crystal & symmetry & theory & result \\
\hline
Mo2 O3 & Ia$\bar{3}$ & r2SCAN+U & heat of formation -1.8 eV per atom \\
Zn5 Zr1 & Cmmm & r²SCAN & bare Drude plasma energy 5.48 eV; smallest eigenvalue of the unscreened plasma frequency tensor 5.13 eV; ħω of the lowest plasmon 13.95 eV; solar energy absorption of an opaque layer 42 %; visible light transmittance of a 10 nm film 27 %; hyperbolic window width 0.00 eV \\